Calculated properties

| Compound | Symmetry | Theory | Reflectance (λ = 450 nm) [%] | Reflectance (λ = 550 nm) [%] | Reflectance (λ = 633 nm) [%] | Reflectance (λ = 650 nm) [%] |
|---|---|---|---|---|---|---|
| Ag2InGa2 | No. 12 | DFT-r2SCAN | 78 | 74 | 73 | 72 |
| PtIn6Ge2 | No. 189 | DFT-r2SCAN | 75 | 75 | 75 | 75 |